Calculations on In2CoLa6 (C2/m) with r2SCAN yield an imaginary part of the interband dielectric function at 0.5 eV of 62, an imaginary part of the interband dielectric function at 0.75 eV of 41, an imaginary part of the interband dielectric function at 1 eV of 37, an imaginary part of the interband dielectric function at 1.25 eV of 33, an imaginary part of the interband dielectric function at 1.5 eV of 29 and an imaginary part of the interband dielectric function at 2 eV of 19.

With r²SCAN+rVV10, we obtain for SnIn2SbTe4 (P2/m) an imaginary part of the interband dielectric function at 3 eV of 14 and an imaginary part of the interband dielectric function at 5 eV of 2.9.

Calculations on Zn6Zr2Ca (P6/mmm) with r2SCAN yield an imaginary part of the interband dielectric function at 3 eV of 8.2 and an imaginary part of the interband dielectric function at 5 eV of 11.

Calculations on Cu2SrOSe (Cmcm) with r2SCAN yield an imaginary part of the interband dielectric function at 3 eV of 5.2 and an imaginary part of the interband dielectric function at 5 eV of 5.7.